{"compound": "PdSc3Zn8", "space_group": "R3m, No. 160", "method": "r2SCAN meta-GGA", "elastic constant (C11) [GPa]": 181, "elastic constant (C12) [GPa]": 64.2, "elastic constant (C13) [GPa]": 58.5, "elastic constant (C33) [GPa]": 171, "elastic constant (C44) [GPa]": 56.7, "elastic constant (C14) [GPa]": -4.5}